S₄SrW (I4₁/a) was studied in PBE0+SOC, where its unit cell volume equals 637.7 Å³ and its number of atoms in the cell equals 24.
CuHg(SeO3)2 (P21/c) was studied in revPBE+D3, where its unit cell volume (Z = 4) equals 593.6 Å³ and its volume per atom equals 14.84 Å³.
rutile magnesium fluoride (P4₂/mnm) was studied in LDA, where its unit cell volume (6 atoms) equals 64.28 Å³ and its volume per atom equals 10.71 Å³.
Within PBEsol, Sb₂SrZn₂ (P3̄m1) is found to have a unit cell volume (Z = 1) of 131.2 Å³.
MgN₂Sb₂Sr₅ (I4/mmm) was studied in HSE06, where its unit cell volume equals 516.1 Å³ and its number of formula units Z equals 2.
Within r2SCAN, Ba2NbSnO6 (P4/mmm) is found to have a unit cell volume of 141.1 Å³ and a number of formula units Z of 1.
Within r2SCAN, HfO₈Pb₃ (P2/c) is found to have a unit cell volume (Z = 2) of 319.9 Å³ and a volume per atom of 13.33 Å³.
Within HSE06, Cu₈MgO₁₆Y₃ (P1) is found to have a unit cell volume (Z = 1) of 296.5 Å³.
Within PBEsol, Li₂NaO₃ (R32) is found to have a unit cell volume (hexagonal axes) of 365.1 Å³ and a number of atoms in the cell of 36.
HfPd2Au (I4/mmm) was studied in HISS, where its unit cell volume (8 atoms) equals 131.4 Å³ and its volume per atom equals 16.42 Å³.
CrMn2Pd (Fm-3m) was studied in r2SCAN, where its unit cell volume equals 248.7 Å³, its number of atoms in the cell equals 16 and its volume per atom equals 15.55 Å³.
Within Stillinger-Weber (force field), CdSeTe₃Zn₃ (P3m1) is found to have a unit cell volume of 224.9 Å³ and a number of formula units Z of 1.
Within r2SCAN+D4, (C₂H₇N)(C₂N₂S₄) (P1) is found to have a unit cell volume (Z = 1) of 261.9 Å³ and a volume per atom of 14.55 Å³.
Nb₄Pd₇Pt₅ (Cm) was studied in r2SCAN, where its unit cell volume equals 494.6 Å³ and its number of atoms in the cell equals 32.
SSbSc₂ (P6̄m2) was studied in rSCAN, where its unit cell volume (Z = 1) equals 87.87 Å³.
Within PBEsol, CGe₄Si₅ (Imm2) is found to have a unit cell volume of 373.3 Å³ and a number of atoms in the cell of 20.